Compound	Symmetry	System	Theory	Remark	Result
Ca2Rb2AsP	P4mm	-	r2SCAN+rVV10 shifted to the HSE06 gap	-	calculated absorption onset relative to the band gap 0.33 eV; optical absorption edge at 10 μm⁻¹ (direct transitions only) 2.86 eV; direct contribution to the absorption coefficient at 589 nm 0.00 per μm; ideal solar cell efficiency for a 0.5 μm thick absorber with direct absorption only 10.5 %
Ba2LaAsO6	Fm-3m	-	PBEsol	-	mean atomic volume 14.8 Å³ per atom
TmAu2 intermetallic	I4/mmm	-	HSE06+D3	-	heat of formation -0.96 eV/atom
C14H14N2O4	P-1	-	r2SCAN+rVV10	-	energy above the convex hull 174 meV/atom; cohesive energy per atom 5.05 eV/atom; ρ 1.55 g/cm^3
RbKMgCl4	I4mm	-	PET-OMat-S (machine-learned potential)	-	lowest optical-branch frequency at the BZ center (negative for an imaginary mode) 51.05 cm^-1
Ti4NbGa3 intermetallic	I4/mmm	-	MACE-MPA-0 (machine-learned potential)	-	elastic stiffness coefficient c44 89.21 GPa; Poisson's ratio νH in the Hill approximation 0.363; longitudinal sound speed in the polycrystalline material 5.350 km/s; vt (polycrystal) 2.478 km/s; Debye temperature from elastic wave velocities 328.3 K
Li2NiO2	P-3m1	-	r2SCAN+U	-	energy above the convex hull 0.0 meV/atom; ρ 4.18 g/cm^3
YCo2GeP	I4mm	-	r²SCAN	-	μ_0M_s 0.22 T; electron spin polarisation at εF 10 %
molysite (FeCl3)	R-3	(10-17) surface, ending in Cl over Fe, from the bulk band edges	HSE06	-	surface electron affinity 5.96 eV
Hf3NbFe2 intermetallic	P4/mmm	-	r²SCAN	-	density of electronic states at εF 0.58 per eV per atom
CdMoIr2 intermetallic	P4/mmm	-	PBEsol	without LO-TO splitting	highest phonon wavenumber at q = 0 (without LO–TO splitting) 238 cm^-1
V3Si(110) (Pm-3n)/Gd2BiO2(001) (I4/mmm) interface	-	-	r2SCAN+rVV10	-	separation work 3.56 J m⁻²; minimum distance across the interface d_min 2.72 angstrom; contact potential difference V_CPD -1.10 eV
Zr6Ba2PCl17	I4/m	-	HSE06	-	magnitude of the largest Zr magnetic moment within atomic spheres 0.32 μ_B
Mg4TeSe3	R3m	-	r2SCAN+rVV10 and r2SCAN	-	electron Fröhlich coupling constant 0.664; conduction-band polaron binding energy 27 meV; polaron mass for electrons 0.24 mₑ
MgCaP2Se6	R3	-	r2SCAN+rVV10 and r2SCAN	signs depend on the cell's orientation	piezoelectric matrix element e11 (stress-charge form) 0.00 C/m²; piezoelectric matrix element e14 (stress-charge form) 0.00 C/m²; piezoelectric matrix element e15 (stress-charge form) 0.01 C/m²; piezoelectric matrix element e22 (stress-charge form) -0.08 C/m²; piezoelectric matrix element e31 (stress-charge form) -0.01 C/m²; piezoelectric matrix element e33 (stress-charge form) -0.01 C/m²
CaZn2AlSi (calcium zinc aluminum silicide)	Imm2	-	r²SCAN	-	Ca 3d PDOS at EF (states/eV/Ca atom) 0.29; Zn 3d PDOS at EF (states/eV/Zn atom) 0.007; Al 3p PDOS at EF (states/eV/Al atom) 0.22; Si 3p PDOS at EF (states/eV/Si atom) 0.13
Ag3Y2SbSe6	C2/m	-	r²SCAN	-	C46 9.3 GPa
SrZn2P2	P-3m1	-	r2SCAN shifted to the HSE06 gap	-	calculated absorption onset relative to the band gap 1.01 eV; optical absorption edge at 10 μm⁻¹ (direct transitions only) 2.93 eV; direct contribution to the absorption coefficient at 589 nm 0.34 per μm; ideal solar cell efficiency for a 0.5 μm thick absorber with direct absorption only 9.9 %
Mg3CdTe4 (magnesium cadmium telluride)	P-4m2	Te_Cd	r2SCAN+rVV10 with HSE06 band edges	-	(-1/-2) defect level above the top of the valence band 1.72 eV; (-1/-2) defect level below the bottom of the conduction band 1.05 eV
AlGa3N2P2	Cm	-	PBEsol	-	mean atomic volume 15.2 Å³ per atom
Ti3Ru	Immm	-	PET-OMat-S (machine-learned potential)	-	heat of formation -0.40 eV/atom
melt-quenched amorphous (ZrO2)0.435(Ta2O5)0.184(Al2O3)0.177(HfO2)0.204	-	-	r2SCAN+rVV10	a learned potential made the glass	average Born dynamical charge of aluminum 3.05 e; average Born dynamical charge of hafnium 5.02 e; average Born dynamical charge of oxygen -2.36 e; average Born dynamical charge of tantalum 5.78 e; average Born dynamical charge of zirconium 5.15 e
RaSrP6 (radium strontium phosphide)	Cm	-	r²SCAN	-	mean atomic volume 24.4 Å³ per atom
Fe7MnCa3Sr5O24	Cm	-	HSE06	-	calculated band gap 0.00 eV